Q: What does DFT (r2SCAN) give for a random alloy of Ta2.875Ru0.125N5 [Cmcm, no. 63]?
A: The ΔE_mix is 18.5 meV atom⁻¹, the solid-solution interaction parameter W is 1.233 eV per shared site, the spin magnetisation per atom is 0.05 μB/atom, the density is 9.82 g/cm³ and the relative volume deviation from Vegard's law is 0.1 %.

Q: What does DFT (r2SCAN) give for BiMgIO6 [P312, no. 149]?
A: The ratio of bulk modulus to shear modulus is 2.19, the P-wave velocity VP is 5.67 km/s, the transverse wave speed cT is 3.02 km/s, the Debye sound velocity vD is 3.38 km/s, the characteristic Debye temperature Θ is 428 K and the lower limit of lattice thermal conductivity is 1.2 W/m-K.

Q: What does r2SCAN+U give for Li5Bi2Fe3O10 [P1, no. 1]?
A: The rigidity modulus is 34 GPa and the E-modulus is 88 GPa.

Task: estimate the M05 result for PbHg3SSe3 [P3m1] (remark: doubtful).
Answer: calculated E_gap 1.8 eV

Task: estimate the DFT (r2SCAN) result for Hf11Ga10 [I4/mmm, no. 139].
Answer: Hf 5d contribution to N(EF) in states per eV per Hf atom 0.72, Ga 4s contribution to N(EF) in states per eV per Ga atom 0.011 and Ga 4p contribution to N(EF) in states per eV per Ga atom 0.13

Q: What does DFT (r2SCAN) give for Y2CoOs3Si4 [P42/mcm, no. 132]?
A: The density is 9.43 g/cm³, the decomposition energy (negative if stable) is 3 meV atom⁻¹, the cohesive energy is 6.38 eV per atom and the DOS at the Fermi level is 0.43 per eV per atom.

Task: estimate the DFT (PBEsol) result for Au2Al2S2TeSe [P1].
Answer: polycrystalline shear wave velocity 1.579 km/s and elastic Debye temperature θD 182.8 K

Task: estimate the DFT (r2SCAN) result for SrCoRuSi2 [I-4m2, no. 119] (remark: metallic, and in good metals electrons carry most of the heat).
Answer: ratio of bulk modulus to shear modulus 1.22, P-wave velocity VP 5.47 km/s, transverse wave speed cT 3.42 km/s, Debye sound velocity vD 3.77 km/s, characteristic Debye temperature Θ 432 K and lower limit of lattice thermal conductivity 1.0 W/m-K

Q: What does DFT (r2SCAN) give for Zn5Al3 [R-3m, no. 166]?
A: The 450 nm reflectance is 82 %, the 550 nm reflectance is 74 %, the 633 nm reflectance is 80 % and the 650 nm reflectance is 82 %.

Task: estimate the r2SCAN+rVV10 result for Ag2InSnTe4 [I-42m, no. 121].
Answer: L* (CIELAB colour) 59, a* value -1, b* coordinate in CIELAB colour space -3 and C* (CIELAB color) 3

Q: What does DFT (r2SCAN) give for Na8Sn4O11 [P1, no. 1]?
A: The volume per atom is 13 Å^3/atom.

Task: estimate the DFT (LDA) result for Al5GaP5As [Pmm2, no. 25] (+2.25% shear strain between [001] and [010]).
Answer: average electron effective mass 0.32 m_0

Q: What does DFT (r2SCAN) give for dicalcium cuprate (Ca2CuO3) [Immm, no. 71] (at 300 K)?
A: The phononic part of the thermal conductivity is 10 W/m-K, the κL (isotopically pure) is 10 W/m-K, the κL at 100 nm grain size is 7.3 W/m-K, the thermal diffusivity due to phonons is 3.6 mm²/s, the ρc_v is 2.77 MJ/(m³ K) and the heat-capacity-weighted anharmonic linewidth-to-frequency ratio in percent is 2.0.

Task: estimate the r2SCAN+rVV10 result for C12H10ClIN2 [P-1].
Answer: energy above the convex hull 322 meV atom⁻¹, cohesive energy 4.91 eV per atom, density 1.92 g/cm³ and DFT+SOC formation energy 0.020 eV per atom

Q: What does r2SCAN+U give for Ca5MnO6 [C2/m, no. 12] (at 300 K)?
A: The size of cubic forces relative to harmonic forces in per cent for classical thermal motion is 14 and the Γ_4ph as a percentage of Γ_total for heat-carrying phonons is 19.

Task: estimate the r2SCAN+rVV10 result for amorphous Zn41In28Sn24W7 oxide (remark: a learned potential made the glass).
Answer: harmonic heat capacity at 100 K 0.182 J g⁻¹ K⁻¹, harmonic heat capacity at 150 K 0.259 J g⁻¹ K⁻¹, harmonic heat capacity at 200 K 0.318 J g⁻¹ K⁻¹, harmonic heat capacity at 250 K 0.362 J g⁻¹ K⁻¹, harmonic heat capacity at room temperature 0.393 J g⁻¹ K⁻¹ and harmonic heat capacity at 400 K 0.433 J g⁻¹ K⁻¹

Q: What does DFT (r2SCAN) give for Sr3Pd2Sn3 [C2/m, no. 12]?
A: The L* (CIELAB colour) is 78, the a* value is -3, the b* coordinate in CIELAB colour space is 9 and the C* (CIELAB color) is 10.

Task: estimate the r2SCAN+U result for CoInF6 [P-1, no. 2].
Answer: mh* (8° from c) 2.6 m_0, hole effective mass at 10° from [1−10] 3.8 m_0 and hole effective mass at 8° from [11−1] 7.3 m_0

Task: estimate the PET-OMAD-S (machine-learned potential) result for CsCuSe [P63/mmc, no. 194] (on the lattice of TlCuSe).
Answer: B0 78 GPa

Task: estimate the DFT (r2SCAN) result for a neutral sulfur vacancy in Sc6AsS5 [C2/m, no. 12] (site 4h at 0 0.17 0.5, S-rich).
Answer: E_f 4.3 eV

Task: estimate the r2SCAN with HSE06 band edges result for an indium atom occupying a cadmium lattice site in Cd3BeS4 [P-43m, no. 215] (in the growth that favours it most) (remark: further charges may be stable).
Answer: formation energy E_f of the defect with charge +1 for a Fermi level at the top of the valence band -1.81 eV and formation energy E_f of the defect with charge -1 for a Fermi level at the top of the valence band 3.78 eV

Task: estimate the DFT (r2SCAN) result for orthorhombic CaZrO3 [Pnma].
Answer: second-order elastic constant C33 269 GPa, second-order elastic constant C44 84.6 GPa and second-order elastic constant C66 96.3 GPa

Q: What does DFT (r2SCAN) give for SrAlSn [P63/mmc]?
A: The B0 is 42 GPa.

Q: What does PBE0 give for a calcium–calcium defect pair (Ca_Y–Ca_Y) in bixbyite yttrium oxide?
A: The transition level (−2/0) above Ev is 1.51 eV.

Task: estimate the hybrid DFT (HSE06) result for KFe2Se3 [Cmcm, no. 63].
Answer: high-frequency dielectric constant ε∞ 6.12, refractive index n 2.47, Δn 0.589, electronic zero-frequency reflectivity R(0) 0.180 and high-frequency polarizability α∞ 23.5 Å³ per formula unit

Q: What does r2SCAN+U give for vanadium dioxide(A) [P4/ncc, no. 130]?
A: The 3d orbital population per V atom (occupied states) is 3.0, the DOS-weighted average of E − E_VBM over occupied V 3d states is -3.68 eV, the 2p orbital population per O atom (occupied states) is 4.8 and the DOS-weighted average of E − E_VBM over occupied O 2p states is -4.17 eV.

Task: estimate the DFT (r2SCAN) result for CaHf4(PO4)6 [R-3, no. 148] (at 300 K).
Answer: median phonon group velocity (heat-carrying modes) 2.8 km/s

Task: estimate the r2SCAN+rVV10 result for a neutral rubidium vacancy in Rb2NaRhBr6 [P-3m1, no. 164] (30-atom cell).
Answer: total magnetization of the cell 1 μB and largest local magnetic moment (spin contribution) 0.206 μB

Task: estimate the r2SCAN+rVV10 result for ScNbS4 [C2/m, no. 12].
Answer: electric field gradient Vzz at Sc 1.34 ×10²¹ V/m², Sc quadrupolar asymmetry parameter ηQ 0.75, Sc quadrupolar coupling magnitude 7.14 MHz, Sc NQR frequency ν_NQR (highest line) 1.44 MHz, electric field gradient Vzz at Nb -6.94 ×10²¹ V/m² and Nb quadrupolar asymmetry parameter ηQ 0.56

Q: What does HSE06 with spin–orbit coupling give for Ba2Ca2BiSbO [I4mm, no. 107]?
A: The undoped thermopower at room temperature with ∇T along a is 14 uV/K, the undoped thermopower at 600 K with ∇T along a is 9 uV/K, the undoped thermopower at 900 K with ∇T along a is 3 uV/K, the intrinsic c-axis thermopower at room temperature is -506 uV/K, the intrinsic c-axis thermopower at 600 K is -389 uV/K and the intrinsic c-axis thermopower at 900 K is -301 uV/K.

Task: estimate the the Bethe-Salpeter equation (on r2SCAN's bands) result for Sc15Ta16SbO64 [C2, no. 5] (gap: HSE06).
Answer: lowest singlet exciton binding energy from the Bethe–Salpeter equation 0.608 eV and ΔEST 117.3 meV

Task: estimate the DFT (r2SCAN) result for SrIn2NpF8 [Pmmm, no. 47].
Answer: me* along a 38 m_0